Calculated properties

tetragonal Cu6Ca2Sb5 (I4/mmm, no. 139) was studied in r²SCAN, where its zz component of the Ca electric-field-gradient tensor in its principal axis system equals 0.18 ×10²¹ V/m², its Ca-site field-gradient asymmetry parameter equals 0.00, its size of the Ca NMR quadrupolar coupling CQ equals 0.178 MHz and its maximum calcium nuclear quadrupole resonance (NQR) frequency equals 0.038 MHz.